Calculated properties

epsilon-hafnium(II) hydride (I4/mmm)
functional: r2SCAN
critical temperature Tc (Coulomb pseudopotential μ* = 0.10): 0.00 K
critical temperature Tc (Coulomb pseudopotential μ* = 0.16): 0.00 K

monoclinic La2Ru2Zn3 (C2/m)
functional: r2SCAN
critical temperature Tc (Coulomb pseudopotential μ* = 0.10): 3.5 K
critical temperature Tc (Coulomb pseudopotential μ* = 0.16): 1.8 K

tetragonal SrPdSn3 (I4mm)
functional: PBEsol with spin–orbit coupling
critical temperature Tc (Coulomb pseudopotential μ* = 0.10): 0.38 K
critical temperature Tc (Coulomb pseudopotential μ* = 0.16): 0.00 K

tetragonal Pt2PdIn (P4/mmm)
functional: r2SCAN
critical temperature Tc (Coulomb pseudopotential μ* = 0.10): 0.36 K
critical temperature Tc (Coulomb pseudopotential μ* = 0.16): 0.00 K

Mo2C (Pnnm)
functional: r2SCAN
critical temperature Tc (Coulomb pseudopotential μ* = 0.10): 10 K
critical temperature Tc (Coulomb pseudopotential μ* = 0.16): 5.8 K

tetragonal Sr2Pb3 (P4/mbm)
functional: PBEsol with spin–orbit coupling
critical temperature Tc (Coulomb pseudopotential μ* = 0.10): 1.6 K
critical temperature Tc (Coulomb pseudopotential μ* = 0.16): 0.75 K

orthorhombic IrB (iridium monoboride) (Cmcm)
functional: r2SCAN
critical temperature Tc (Coulomb pseudopotential μ* = 0.10): 0.00 K
critical temperature Tc (Coulomb pseudopotential μ* = 0.16): 0.00 K

cubic Nb3Ir (Pm-3n)
functional: PBEsol with spin–orbit coupling
critical temperature Tc (Coulomb pseudopotential μ* = 0.10): 8.4 K
critical temperature Tc (Coulomb pseudopotential μ* = 0.16): 4.6 K

β-tantalum metal (P-42_1m)
functional: r2SCAN
critical temperature Tc (Coulomb pseudopotential μ* = 0.10): 3.7 K
critical temperature Tc (Coulomb pseudopotential μ* = 0.16): 1.8 K

1T-Nb2CS2
functional: r2SCAN
critical temperature Tc (Coulomb pseudopotential μ* = 0.10): 11 K
critical temperature Tc (Coulomb pseudopotential μ* = 0.16): 6.7 K

tetragonal MgPd6Bi (P4/mmm)
functional: r2SCAN
critical temperature Tc (Coulomb pseudopotential μ* = 0.10): 0.00 K
critical temperature Tc (Coulomb pseudopotential μ* = 0.16): 0.00 K

tetragonal Zr2CuSb3 (P-4m2)
functional: r2SCAN
critical temperature Tc (Coulomb pseudopotential μ* = 0.10): 0.36 K
critical temperature Tc (Coulomb pseudopotential μ* = 0.16): 0.00 K